DFT results

Tl3Bi3NpS8 (No. 166)
functional: r2SCAN+rVV10
ΔE_hull: 10 meV/atom
E_coh: 3.71 eV per atom
ρ_calc: 6.80 g cm⁻³
energy of formation including the spin-orbit interaction: -0.676 eV per atom

Cs6CmS4 (No. 186)
functional: r2SCAN+rVV10
ΔE_hull: 5 meV/atom
E_coh: 3.36 eV per atom
ρ_calc: 4.34 g cm⁻³
net magnetic moment: 0.00 μB per formula unit
energy of formation including the spin-orbit interaction: -1.442 eV per atom

Fr2CoS2 (No. 72)
functional: r2SCAN+rVV10
ΔE_hull: 0.0 meV/atom
ρ_calc: 5.86 g cm⁻³
energy of formation including the spin-orbit interaction: -1.011 eV per atom

KTP-type RbTiO(PO4)
functional: DFT-r2SCAN
ΔE_hull: 0.0 meV/atom
E_coh: 5.72 eV per atom
ρ_calc: 3.63 g cm⁻³
experiment: density = 3.64 g/cm³ (KTP type)

CaTiTeO6 (No. 149)
functional: DFT-r2SCAN
ΔE_hull: 0.0 meV/atom
E_coh: 5.34 eV per atom
ρ_calc: 4.48 g cm⁻³
energy of formation including the spin-orbit interaction: -2.436 eV per atom

YAgF4 (P4/mmm)
functional: DFT-r2SCAN
ΔE_hull: 43 meV/atom
E_coh: 5.09 eV per atom
ρ_calc: 5.31 g cm⁻³

C8H7NO3 (No. 7)
functional: r2SCAN+rVV10
ΔE_hull: 175 meV/atom
E_coh: 5.18 eV per atom
ρ_calc: 1.61 g cm⁻³

orthorhombic CrI2
functional: r2SCAN+U+rVV10
ΔE_hull: 0.0 meV/atom
ρ_calc: 5.02 g cm⁻³
energy of formation including the spin-orbit interaction: -0.553 eV per atom
experiment: formation enthalpy = -159 kJ/mol (orthorhombic); CrI2 (phase not stated): density = 5.196 g/cm³